First-principles data

Q: What does HSE06 give for MnTi3Te6 (R-3)?
A: The calculated energy gap is 0.00 eV.